{"formula": "Ga1 In1 O3", "sg": "R-3, #148", "xc": "r²SCAN", "binding energy E_b of the Frohlich hole polaron [meV]": 290, "large-polaron binding energy for electrons [meV]": 73}